DFT results

At the r2SCAN level, RbBa3Ca12Nb16O48 (Pmmm) shows a D_calc of 5.31 g/cm³, an energy relative to competing phases of 55 meV per atom, a cohesive energy of the solid of 6.43 eV/atom and an electronic density of states at the Fermi level N(EF) of 0.29 per eV per atom.